First-principles data

[r²SCAN+rVV10] InSn2Bi (I-42d): ρλ product along the least favorable axis = 118 ×10⁻¹⁶ Ω m²
[r²SCAN+U] V2InO5 (Cmcm, no. 63): ΔE_f = -2.28 eV/atom
[r²SCAN with HSE06 band edges] wadsleyite (Mg2SiO4) (Imma), Mg vacancy, site 4a at 0 0 0, in the growth that favours it most (remark: further charges may be stable): defect formation energy E^f for a mid-gap Fermi level = 0.63 eV
[r²SCAN] Cu2BaS2 (Fddd, no. 70): mean Bader atomic volume of barium = 26.1 Å3, mean Bader atomic volume of copper = 13.4 Å3, mean Bader atomic volume of sulfur = 23.6 Å3
[PBEsol] Al2Ga4As3P3 (P3m1, no. 156) (remark: doubtful): effective mass of electrons = 0.12 m0
[r²SCAN] ZnPb2TeO6 (C2/m, no. 12): formation energy relative to the convex hull = 33 meV per atom, cohesive energy of the solid = 3.94 eV/atom, crystallographic density D_x = 9.07 g/cm3, energy of formation including the spin-orbit interaction = -1.223 eV/atom
[r²SCAN] Co4GaS8 (F-43m): unscreened intraband plasma energy = 1.10 eV, lowest plasmon excitation energy = 21.42 eV, absorptance averaged over the solar spectrum in the opaque limit = 62 %, T_vis of a 10 nm film = 32 %, mean imaginary dielectric constant ε₂ due to interband transitions at wavelengths of 800 to 2500 nm = 6.7
[r²SCAN] HoKS2 (R-3m, no. 166) (remark: 4f moments left out): magnetic moment per atom = 0.00 μB per atom
[r²SCAN+U+rVV10] Na3Li3MnI8 (R-3m): Θ_CW = -5.9 K
[r²SCAN] Ca2Mg5Si8O22(OH)2 (C2/m): B_0 = 86 GPa [experimental value: bulk modulus 85 GPa (tremolite, single crystal, static compression XRD)]
[PBEsol] AuLaSb (P3m1, no. 156): directionally averaged resistivity–mean free path product = 19.57 10⁻¹⁶ Ω m², product of resistivity and electron mean free path in the ab plane = 23.04 10⁻¹⁶ Ω m², c-axis resistivity–mean free path product = 15.05 10⁻¹⁶ Ω m², ν_VRH = 0.270, polycrystalline longitudinal elastic wave velocity v_l = 3.707 km/s, v_t (polycrystal) = 2.081 km/s
[r²SCAN+rVV10] SnAgYCl6 (P-31c, no. 163): average Ag Bader charge = 0.63 e, average Y Bader charge = 2.19 e, average Sn Bader charge = 1.40 e, average Cl Bader charge = -0.70 e
[r²SCAN with HSE06 band edges] SrO3 (Aea2), Cl on O's site, site 8b at 0.12 0.14 0.62, in equilibrium with the phases into which the crystal would decompose (remark: further charges may be stable): defect formation energy E^f for a mid-gap Fermi level = 0.12 eV
[r²SCAN+rVV10] HfTe3 (P2_1/m, no. 11): ρλ product along the least favorable axis = 321 ×10⁻¹⁶ Ω m²
[r²SCAN] ScZr5Au6 (Cm): magnetic moment per atom = 0.10 μB per atom
[r²SCAN] Sc2Ba2O5 (Pnma, no. 62) (remark: without LO-TO splitting): highest phonon wavenumber at q = 0 (without LO–TO splitting) = 720 cm^-1
[r²SCAN shifted to the HSE06 gap] GaV3O9 (C2/c): n_b(589 nm) = 2.07, n(589 nm) at 12° from c = 2.09, principal refractive index at 589 nm (47° from a) = 2.10
[r²SCAN] Co5Ge3 (Cmmm, no. 65): ΔE_f = 0.02 eV/atom
[PET-OMat-S (machine-learned potential)] AlZnNd (P-62m, no. 189): single-crystal elastic constant C44 = 49.60 GPa, ν_VRH = 0.285, polycrystalline longitudinal elastic wave velocity v_l = 4.232 km/s, v_t (polycrystal) = 2.321 km/s, Debye temperature from elastic wave velocities = 275.0 K
[r²SCAN] In3As2Sb (Pmn2_1, no. 31) (remark: metallic, and in good metals electrons carry most of the heat; the lattice part leaves out scattering by electrons, so may be too high): lowest zone-center optical phonon frequency (negative if imaginary) = 36.38 cm^-1, average κ_L at 300 K = 11.66 W/(m K), direction-averaged lattice contribution to the thermal conductivity at 300 K with every element isotopically pure = 11.69 W/(m K)
[r²SCAN+rVV10] C18H18SiSn (P-1, no. 2): 5s-projected electron count per Sn site in the occupied bands = 1.1, band center ε_5s − E_VBM of occupied Sn states = -6.31 eV, 5p-projected electron count per Sn site in the occupied bands = 2.1, band center ε_5p − E_VBM of occupied Sn states = -2.02 eV, 3p-projected electron count per Si site in the occupied bands = 2.6, band center ε_3p − E_VBM of occupied Si states = -2.23 eV
[r²SCAN+rVV10] SnAl2O4 (Ama2, no. 40): B_0 = 71 GPa
[r²SCAN+rVV10] C28H26N4NiO10 (P-1): saturation magnetic polarisation J_s = 0.035 T
[HSE06] C22H34O4 (P-1, no. 2): computed band gap E_g = 5.94 eV